Calculated properties

rhombohedral Ca<sub>3</sub>Ni<sub>8</sub>In (space group R3m) was studied in r2SCAN meta-GGA, where its C<sub>11</sub> equals 184 GPa, its C<sub>12</sub> equals 81.1 GPa, its C<sub>13</sub> equals 73.8 GPa, its C<sub>33</sub> equals 193 GPa, its C<sub>44</sub> equals 47.5 GPa and its C<sub>14</sub> equals -8.7 GPa.
monoclinic C<sub>7</sub>H<sub>2</sub>AgI<sub>3</sub>O<sub>2</sub> (space group P2<sub>1</sub>/c) was studied in r2SCAN+rVV10, where its C<sub>46</sub> equals 3.8 GPa.
monoclinic GeSbSe (space group C2/m) was studied in r2SCAN+rVV10, where its C<sub>11</sub> equals 38.4 GPa, its C<sub>12</sub> equals 9.9 GPa, its C<sub>13</sub> equals 9.4 GPa, its C<sub>22</sub> equals 77.2 GPa, its C<sub>23</sub> equals 16.6 GPa and its C<sub>33</sub> equals 52.1 GPa.
Within r2SCAN meta-GGA, HfNb5C4 (space group C2/m) is found to have a C<sub>46</sub> of -26.4 GPa.
HgV4O10 (space group C2/m) was studied in r2SCAN+U, where its C<sub>44</sub> equals 45.0 GPa, its C<sub>55</sub> equals 31.1 GPa, its C<sub>66</sub> equals 27.0 GPa, its C<sub>15</sub> equals 7.6 GPa, its C<sub>25</sub> equals 22.7 GPa and its C<sub>35</sub> equals 33.7 GPa.
trigonal BaNi<sub>2</sub>F<sub>6</sub> (space group P-31m) was studied in r2SCAN+U, where its C<sub>11</sub> equals 107 GPa, its C<sub>12</sub> equals 60.7 GPa, its C<sub>13</sub> equals 56.1 GPa, its C<sub>33</sub> equals 91.8 GPa, its C<sub>44</sub> equals 33.3 GPa and its C<sub>15</sub> equals 13.5 GPa.
Within r2SCAN+rVV10, Ca3PdSn3Bi2 (space group P-62m) (remark: elastically unstable) is found to have a C<sub>11</sub> of 47.1 GPa, a C<sub>12</sub> of 80.8 GPa, a C<sub>13</sub> of 25.7 GPa, a C<sub>33</sub> of 99.8 GPa and a C<sub>44</sub> of 12.4 GPa.
monoclinic Mn<sub>2</sub>ZrF<sub>8</sub>·6H<sub>2</sub>O (space group C2/c) was studied in r2SCAN+U+rVV10, where its C<sub>11</sub> equals 87.0 GPa, its C<sub>12</sub> equals 33.5 GPa, its C<sub>13</sub> equals 36.9 GPa, its C<sub>22</sub> equals 74.6 GPa, its C<sub>23</sub> equals 33.2 GPa and its C<sub>33</sub> equals 73.5 GPa.
rhombohedral Zr<sub>4</sub>WC<sub>5</sub> (space group R-3m) was studied in r2SCAN meta-GGA, where its C<sub>11</sub> equals 494 GPa, its C<sub>12</sub> equals 126 GPa, its C<sub>13</sub> equals 149 GPa, its C<sub>33</sub> equals 488 GPa, its C<sub>44</sub> equals 198 GPa and its C<sub>14</sub> equals 15.0 GPa.
orthorhombic Ta<sub>3</sub>B<sub>4</sub> (space group Immm) was studied in r2SCAN meta-GGA, where its C<sub>11</sub> equals 598 GPa, its C<sub>12</sub> equals 188 GPa, its C<sub>13</sub> equals 151 GPa, its C<sub>22</sub> equals 523 GPa, its C<sub>23</sub> equals 189 GPa and its C<sub>33</sub> equals 606 GPa.
triclinic Mn<sub>2</sub>CrV<sub>3</sub>(PO<sub>4</sub>)<sub>6</sub> (space group P1) was studied in r2SCAN+U, where its C<sub>11</sub> equals 214 GPa, its C<sub>12</sub> equals 106 GPa, its C<sub>13</sub> equals 102 GPa, its C<sub>22</sub> equals 225 GPa, its C<sub>23</sub> equals 108 GPa and its C<sub>33</sub> equals 232 GPa.
triclinic C<sub>5</sub>H<sub>10</sub>Cl<sub>3</sub>MoO<sub>2</sub> (space group P-1) was studied in r2SCAN+rVV10, where its C<sub>11</sub> equals 18.6 GPa, its C<sub>12</sub> equals 5.4 GPa, its C<sub>13</sub> equals 6.3 GPa, its C<sub>22</sub> equals 25.7 GPa, its C<sub>23</sub> equals 10.7 GPa and its C<sub>33</sub> equals 17.4 GPa.
Within r2SCAN meta-GGA, Zr2Co2Sn (space group Cmmm) is found to have a C<sub>11</sub> of 175 GPa, a C<sub>12</sub> of 81.8 GPa, a C<sub>13</sub> of 98.3 GPa, a C<sub>22</sub> of 243 GPa, a C<sub>23</sub> of 67.8 GPa and a C<sub>33</sub> of 185 GPa.
Ga2V3O8 (space group C2/c) was studied in r2SCAN+U, where its C<sub>11</sub> equals 285 GPa, its C<sub>12</sub> equals 112 GPa, its C<sub>13</sub> equals 127 GPa, its C<sub>22</sub> equals 267 GPa, its C<sub>23</sub> equals 125 GPa and its C<sub>33</sub> equals 244 GPa.
triclinic ZnIn<sub>2</sub>TeSe<sub>3</sub> (space group P1) was studied in r2SCAN+rVV10, where its C<sub>45</sub> equals -0.7 GPa, its C<sub>46</sub> equals 0.8 GPa and its C<sub>56</sub> equals 0.7 GPa.
monoclinic SrMnSi<sub>2</sub>O<sub>6</sub> (space group C2/c) was studied in r2SCAN+U, where its C<sub>11</sub> equals 189 GPa, its C<sub>12</sub> equals 87.8 GPa, its C<sub>13</sub> equals 67.3 GPa, its C<sub>22</sub> equals 165 GPa, its C<sub>23</sub> equals 72.2 GPa and its C<sub>33</sub> equals 249 GPa.
monoclinic ordered La<sub>2</sub>PTe<sub>0.5</sub>S<sub>0.5</sub> (space group P2/m) was studied in r2SCAN+rVV10, where its C<sub>11</sub> equals 128 GPa, its C<sub>12</sub> equals 39.6 GPa, its C<sub>13</sub> equals 56.5 GPa, its C<sub>22</sub> equals 128 GPa, its C<sub>23</sub> equals 55.8 GPa and its C<sub>33</sub> equals 108 GPa.
Within r2SCAN meta-GGA, monoclinic LaCoGa (space group C2/m) is found to have a C<sub>46</sub> of 7.0 GPa.
orthorhombic YNi<sub>6</sub>Al<sub>6</sub> (space group Immm) was studied in r2SCAN meta-GGA, where its C<sub>11</sub> equals 292 GPa, its C<sub>12</sub> equals 73.8 GPa, its C<sub>13</sub> equals 81.3 GPa, its C<sub>22</sub> equals 332 GPa, its C<sub>23</sub> equals 62.0 GPa and its C<sub>33</sub> equals 306 GPa.
Within r2SCAN+rVV10, orthorhombic La<sub>4</sub>P<sub>3</sub>F (space group Cmmm) is found to have a C<sub>11</sub> of 115 GPa, a C<sub>12</sub> of 25.6 GPa, a C<sub>13</sub> of 59.3 GPa, a C<sub>22</sub> of 164 GPa, a C<sub>23</sub> of 31.1 GPa and a C<sub>33</sub> of 127 GPa.
Within r2SCAN meta-GGA, orthorhombic SrNiSi<sub>2</sub> (space group Cmcm) is found to have a C<sub>11</sub> of 139 GPa, a C<sub>12</sub> of 56.1 GPa, a C<sub>13</sub> of 41.5 GPa, a C<sub>22</sub> of 150 GPa, a C<sub>23</sub> of 77.2 GPa and a C<sub>33</sub> of 179 GPa.
Within r2SCAN+rVV10, orthorhombic strontium trisulfide (space group Aea2) (remark: elastically unstable) is found to have a C<sub>11</sub> of 48.3 GPa, a C<sub>12</sub> of 33.0 GPa, a C<sub>13</sub> of 20.9 GPa, a C<sub>22</sub> of 65.5 GPa, a C<sub>23</sub> of 32.0 GPa and a C<sub>33</sub> of 56.2 GPa.
Within r2SCAN+rVV10, Ba2SmInSe5 (space group Cmc21) is found to have a C<sub>11</sub> of 88.9 GPa, a C<sub>12</sub> of 24.0 GPa, a C<sub>13</sub> of 32.3 GPa, a C<sub>22</sub> of 53.1 GPa, a C<sub>23</sub> of 27.9 GPa and a C<sub>33</sub> of 59.2 GPa.
monoclinic C<sub>16</sub>H<sub>14</sub>Cl<sub>2</sub>Cu<sub>2</sub>N<sub>2</sub>O<sub>2</sub> (space group P2<sub>1</sub>/c) was studied in r2SCAN+rVV10, where its C<sub>44</sub> equals 11.4 GPa, its C<sub>55</sub> equals 10.4 GPa, its C<sub>66</sub> equals 8.8 GPa, its C<sub>15</sub> equals 8.8 GPa, its C<sub>25</sub> equals -1.5 GPa and its C<sub>35</sub> equals -1.4 GPa.